{"compound": "C15 Ir2Ca", "space_group": "Fd-3m, cubic", "method": "r2SCAN", "volume of the conventional unit cell [Å³]": 427.0, "number of atoms in the cell": 24}
{"compound": "Ag3Zn3AsP2", "space_group": "P-6, hexagonal", "method": "PBEsol", "volume of the conventional unit cell (9 atoms) [Å³]": 150.4}